Simulation summary

Within HSE06+SOC, electrons in Ba2AgBi [Fm-3m] is found to have a highest power factor over relaxation time (300 K) of 20 ×10¹⁰ W/(m K² s), a highest power factor over relaxation time (600 K) of 49 ×10¹⁰ W/(m K² s) and a highest power factor over relaxation time (900 K) of 71 ×10¹⁰ W/(m K² s).